compound; case; functional; remark; result
4H-CSi; Mn hopping between interstitial positions, q = +2, unpaired electrons: 5; HSE06; -; migration barrier in the (0 0 1) plane 2.19 eV
diamond-cubic Si; diffusion of Si-site Al via Si vacancies, q = -1; HSE06; "In r2SCAN, at the lowest form, the triplet lies only +0.06 eV from the closed shell before it relaxes, and it has a path only in the smaller cell; this method missed its lab check"; activation energy for 3D migration 1.69 eV